Q: What does r2SCAN give for a (100)-oriented surface of iridium platinum phosphide Ir2Pt3P10 [No. 14] (remark: may be polar)?
A: The specific surface energy is 1.45 J m-2.

Q: What does r2SCAN give for a (100)-oriented surface of strontium copper silicide SrCu3Si2 [No. 12]?
A: The specific surface energy is 1.15 J m-2.

Q: What does r2SCAN give for a (310)-oriented surface of Fe3Co7 intermetallic [No. 12]?
A: The specific surface energy is 2.69 J m-2.

Task: estimate the r2SCAN result for a (010)-oriented surface of gold silicide AuSi [No. 63].
Answer: specific surface energy 0.95 J m-2

Q: What does r2SCAN give for the (110) surface of IrGeAs [Pmn21]?
A: The specific surface energy is 1.28 J m-2.

Q: What does rev-vdW-DF2 give for the B2 PtSc (110) surface [No. 221] (film 9.2 angstroms in thickness) (remark: doubtful: it includes the strain energy of another functional's geometry)?
A: The specific surface energy is 1.38 J m-2.

Q: What does r2SCAN give for a (331)-oriented surface of VW intermetallic [No. 227]?
A: The specific surface energy is 3.28 J m-2.

Task: estimate the r2SCAN result for a (041)-oriented surface of Sr5NiPd3Zn intermetallic [No. 36] (spin polarisation off).
Answer: specific surface energy 0.48 J m-2